| Crystal | Space group | Method | Result |
|---|---|---|---|
| Y2AuPd3 | P4mm | HSE12 | unit cell volume 117.8 Å³; number of atoms in the cell 6; volume per atom 19.63 Å³ |
| Cd2TiSe2S2 | Fmm2 | HISS | unit cell volume 767.6 Å³; number of atoms in the cell 28 |